Computed values

According to PBEsol, InGaAl2P4 in P-4m2 has a volume per atom of 21.5 Å³/atom.
At the r2SCAN level, LiScPd2 in P4/mmm shows a volume per atom of 15.6 Å³/atom.
According to rVV10, AuBF5 in P4/n has a volume per atom of 13.3 Å³/atom.
At the r2SCAN level, Eu(IO3)2 in C2/c shows a volume per atom of 16.5 Å³/atom.
At the r2SCAN+rVV10 level, Ta2Ge in Pnma shows a volume per atom of 16.7 Å³/atom.
According to PBEsol, Hf2TiCN in R3m has a volume per atom of 13.2 Å³/atom.
According to r2SCANh, CuZn14InS16 in I-42m has a volume per atom of 19.8 Å³/atom.
At the EAM (force field) level, PdAuAgCu in P4mm (remark: doubtful: it relaxed to a cell whose proportions differ from the given one's by over 8%) shows a volume per atom of 15.1 Å³/atom.
At the SevenNet-l3i5 (machine-learned potential) level, Fe5PdNi6 in Immm shows a volume per atom of 11.6 Å³/atom.
According to HSE06, Hg3S2Se in P6_3mc has a volume per atom of 27.2 Å³/atom.
At the HSE06 level, Ni2AuZn in P4/mmm (remark: doubtful: the cell isn't fully relaxed) shows a volume per atom of 13.7 Å³/atom.
According to r2SCAN, ScGaN2 in P3m1 has a volume per atom of 11.7 Å³/atom.